Simulation summary

CrLaPoO6 in P-31c / r²SCAN / atomic volume 14.1 Å^3/atom
CrTbTeO6 in P-31c / r2SCAN+U / average Bader volume of Tb 14.3 Å³ / average Bader volume of Cr 7.7 Å³ / average Bader volume of Te 8.4 Å³ / average Bader volume of O 13.5 Å³
W0.25Ta0.75S2 in R3m, randomly substituted solid solution / r2SCAN+rVV10 / average sphere-integrated spin moment magnitude per Ta atom 0.11 μB
CsKLiI3 in Cmcm / HSE / calculated bandgap energy 4.98 eV
Zn16AuSc2 in R3m / r²SCAN / DOS(EF) 0.28 per eV per atom
film of hexagonal Nb2AlC(0001) on trigonal GaPO4(10-10), fit 2 / r2SCAN+rVV10 with HSE06 band edges (remark: this method failed a lab check: a barrier's change between two metals on one substrate) / n-SBH 0.553 eV / p-SBH 6.16 eV
PtCa3NaO6 in R-3c / r²SCAN / saturation magnetization 0.085 T / spin polarisation P(EF) -95 %
film of cubic RuAl(100) on cubic BaSnO3(100) / r2SCAN+rVV10 / shortest film–substrate distance 1.91 angstrom / interface dipole potential -0.0843 eV
TlNpH2Br8 in P-1 / r2SCAN+rVV10 / Tl-site Vzz -7.92 ×10²¹ V/m² / electric field gradient asymmetry η at the thallium nucleus 0.31 / H-site Vzz 1.67 ×10²¹ V/m² / electric field gradient asymmetry η at the hydrogen nucleus 0.02 / unsigned quadrupole coupling constant (QCC) of H 0.115 MHz / highest pure quadrupole resonance frequency of hydrogen 0.087 MHz
Ag3BaSe3 in Cmcm / r2SCAN+rVV10 / atomic volume 25.9 Å^3/atom
ordered TiGa1.5Al0.5 in I-4m2, spin-orbit: if heavy / isotropic Eliashberg theory in r2SCAN / Tc from the isotropic Eliashberg equations using r2SCAN with any SOC correction applied 0.0 K
CaCuScTe3 in P21/m / r2SCAN+rVV10 / E(VB) − E(VB−1) 0.14 eV
IrMn2Ba3O9(10-14) surface in R-3m, outermost layer Mn2O2, subsurface 2 O / r²SCAN / workfunction 4.38 eV
PdTa2Hf2 in I4/mmm / r²SCAN / average Bader charge of Hf 1.12 e / average Bader charge of Ta -0.36 e / average Bader charge of Pd -1.51 e
La2AgIn2 in C2/m / r²SCAN / DOS(EF) 0.76 per eV per atom
FeMnTaZr in F-43m / r²SCAN / formation energy from the elements 0.01 eV per atom
Ir6Zn5Ga in Immm / r²SCAN / R at λ = 450 nm 45 % / R at λ = 550 nm 39 % / R at λ = 633 nm 36 % / R at λ = 650 nm 41 %
Fm-3m Rb2PbCl6(110) on Pnma Sb2Se3(100) / r2SCAN+rVV10 with HSE06 band edges / ΔEv (film relative to the substrate) -1.95 eV / ΔEc (film relative to the substrate) -1.02 eV
CuRh4Ti3 in R-3m / r²SCAN / Re εr at 633 nm wavelength 14 / imaginary permittivity ε″ at 633 nm 21
Y6P3TeS2 in C2/m / r²SCAN / number of electrons in occupied 4d states per Y atom 2.1 / number of electrons in occupied 3p states per P atom 4.0 / centre of gravity of the occupied P 3p states with respect to the Fermi energy -3.38 eV / number of electrons in occupied 5s states per Te atom 1.6 / centre of gravity of the occupied Te 5s states with respect to the Fermi energy -12.73 eV / number of electrons in occupied 5p states per Te atom 4.5
Np2CrK2Se6 in C2/m / r2SCAN+rVV10 / site-resolved magnetic moment (Cr) 3.05 μB
YZr5Si5O20(PO4) in C222 / r2SCAN shifted to the HSE06 gap / direct optical absorption onset E_onset at 1 μm⁻¹ 6.11 eV / calculated excess of the optical onset over the energy gap 0.27 eV / direct optical absorption onset E_onset at 10 μm⁻¹ 6.76 eV / linear absorption coefficient (direct transitions, 589 nm) 0.00 per μm / theoretical maximum power conversion efficiency of a 0.5 μm thick solar cell from direct absorption 0.0 %
Ta2Sr4O9 in P6_3/m, hole carriers / HSE06 with spin–orbit coupling (remark: The holes are so heavy that they may hop rather than move in bands, which the calculation assumes) / Seebeck coefficient (1e+18 cm⁻³ doping, 900 K) 836 μV/K / Seebeck coefficient (1e+19 cm⁻³ doping, 900 K) 638 μV/K / Seebeck coefficient (1e+20 cm⁻³ doping, 900 K) 439 μV/K / Seebeck coefficient (1e+21 cm⁻³ doping, 900 K) 241 μV/K
EuLi2GeS4 in I-42m, 300 K / r²SCAN / wavenumber below which vibrational modes carry 50% of the heat current 51 cm⁻¹ / wavenumber below which vibrational modes carry 90% of the heat current 191 cm⁻¹